DFT-r2SCAN gives Aurivillius-phase W2Bi2O9 [#60] (at T = 600 K) a median free path (heat carriers) of 1.1 nm, a median speed (heat carriers) of 1.9 km/s and a median lifetime (heat carriers) of 0.75 ps.
DFT-r2SCAN gives MgTeO4 [#65] (at T = 300 K) a median free path (heat carriers) of 63 nm, a median speed (heat carriers) of 4.1 km/s and a median lifetime (heat carriers) of 15 ps.
r2SCAN+rVV10 predicts that Sc2Rb3Cl9 [#167] (at T = 300 K) has a median free path (heat carriers) of 3.6 nm, a median speed (heat carriers) of 1.8 km/s and a median lifetime (heat carriers) of 2.2 ps.
r2SCAN+U predicts that kotoite-type Co3B2O6 (at T = 600 K) has a median free path (heat carriers) of 12 nm, a median speed (heat carriers) of 3.5 km/s and a median lifetime (heat carriers) of 3.0 ps.
DFT-r2SCAN predicts that pyrite-type PdN2 (at T = 300 K) has a median free path (heat carriers) of 34 nm, a median speed (heat carriers) of 2.5 km/s and a median lifetime (heat carriers) of 12 ps.
DFT-r2SCAN gives Sr3Ga3Ge2NbO14 [P321] (at 600 K) a median free path (heat carriers) of 4.8 nm, a median speed (heat carriers) of 2.5 km/s and a median lifetime (heat carriers) of 1.8 ps.
DFT-r2SCAN gives ScYN2 [#166] (at T = 300 K) a median free path (heat carriers) of 30 nm, a median speed (heat carriers) of 4.1 km/s and a median lifetime (heat carriers) of 6.8 ps.
r2SCAN+U predicts that Au2NiGeO4 [#10] (at T = 600 K) has a median free path (heat carriers) of 24 nm, a median speed (heat carriers) of 2.8 km/s and a median lifetime (heat carriers) of 9.8 ps.
r2SCAN+U gives Mn3CrO6 [R-3] (at 300 K) a median free path (heat carriers) of 73 nm, a median speed (heat carriers) of 4.1 km/s and a median lifetime (heat carriers) of 12 ps.
r2SCAN+rVV10 predicts that InBr3 [#12] (at T = 600 K) has a median free path (heat carriers) of 8.9 nm, a median speed (heat carriers) of 1.4 km/s and a median lifetime (heat carriers) of 5.5 ps.
DFT-r2SCAN gives Y2BiO2 [I4/mmm] (at 300 K) a median free path (heat carriers) of 4.8 nm, a median speed (heat carriers) of 2.4 km/s and a median lifetime (heat carriers) of 2.0 ps.
DFT-r2SCAN predicts that wolframite-type TaGaO4 (at T = 600 K) has a median free path (heat carriers) of 15 nm, a median speed (heat carriers) of 3.0 km/s and a median lifetime (heat carriers) of 4.6 ps.